First-principles data

tetragonal Eu2SbH in P4/nmm by r2SCAN => calculated E_g 0.0 eV
hexagonal In3CuZr5 in P-62m by r2SCAN => rigidity modulus 51 GPa, Young's modulus E 131 GPa